Calculated properties

Crystal	Symmetry	Functional	ΔH_f [eV per atom]
tetragonal Tl-2212 (Tl2Ba2CaCu2O8)	I4/mmm	DFT-r2SCAN	-1.68
Ba2Mg3Al	R-3m	DFT-r2SCAN	-0.11
hexagonal Pb1 S2 Ta1	P63/mmc	DFT-r2SCAN	-1.01
Mg2RuCl6	C2/m	r²SCAN+rVV10	-1.69
orthorhombic Br3 Cl1 Cu1 Tl2	Immm	r²SCAN+rVV10	-0.79
monoclinic calcium metatantalate (CaTa2O6)	C2/m	MACE-MPA-0+D3(BJ) (machine-learned potential)	-3.19
YSi5	P-4m2	DFT-r2SCAN	-0.09
monoclinic C14H18Br2N2O2	P21/c	r²SCAN+rVV10	-0.21
LaCu3	Pmmn	DFT-r2SCAN	-0.12
monoclinic Nb1 O7 Sc2 Si1	Cm	DFT-PBEsol	-3.04
tetragonal Ge1 Pt3 Sr1	I4mm	DFT-r2SCAN	-0.81
orthorhombic C5H4BF3N2O3	Pca21	r²SCAN+rVV10	-0.77